Calculated properties

DFT (r2SCAN) predicts that MgZrRh₄Zn₂ in P4/mmm has a highest phonon energy of 39 meV.

DFT (r2SCAN) gives Ti₂GaC MAX phase a highest phonon energy of 85 meV.

DFT (r2SCAN) gives Ba₂IrO₃ in Immm a highest phonon energy of 98 meV.

DFT (r2SCAN) predicts that HoNi₄B in P6/mmm has a highest phonon energy of 80 meV.

PBEsol on HSE06 bands + spin-orbit coupling gives holes in wurtzite CdSe in P63mc a highest phonon energy of 25 meV.

DFT (r2SCAN) gives PtGa in P2₁3 a highest phonon energy of 29 meV.

DFT (r2SCAN) gives Ca₃CuAg in P2₁/m a highest phonon energy of 24 meV.

DFT (r2SCAN) gives TiRh₄Zn₂Al in P4/mmm a highest phonon energy of 41 meV.